formula, space group, method, remark, total magnetic moment [μB per formula unit]
PbFe12O19, P63/mmc, r2SCAN0, -, 20.00
Gd₂SnI₂, P3̄m1, r2SCAN+rVV10, -, 0.00
RbMn3O6, C2/c, r2SCAN+rVV10, the magnetic order is undecided, 2.0
V₇Pt, Im3̄m, r²SCAN, -, 0.00
CaV₃O₈, P2₁/m, r2SCAN+U, -, 0.00
Hf₃Co, I4̄2m, r²SCAN, -, 0.31
La₂GeI₂, P3̄m1, r²SCAN, -, 0.00
Fe9Te8, Fm-3m, r²SCAN, the magnetic order is undecided, 0.00
Cu₂ZnSiTeS₃, P1, HSE06+D3, -, 0.00
Fr₃NpF₆, C2/m, r2SCAN+U, -, 4.0
Y₃GaS₆, Cmc2₁, r²SCAN, -, 0.00
Pd4Au3, Immm, r²SCAN, -, 0.00
CoH, Fm3̄m, GGA-PBE, -, 1.21
HfZr2N4, Cmc21, r²SCAN, -, 0.00
V₆WRe, Pm3̄, r²SCAN, -, 0.00
Pt₂MoS₆, C2/m, rVV10, another spin order may be lower, 1.82